| compound | space group | functional | ΔE_hull [meV atom⁻¹] | crystal binding energy relative to isolated atoms [eV per atom] | crystallographic density D_x [g/cm³] | ΔE_f with SOC [eV per atom] |
|---|---|---|---|---|---|---|
| La2NpO8Y | P2/m | r²SCAN | 76 | 6.65 | 7.25 | -3.424 |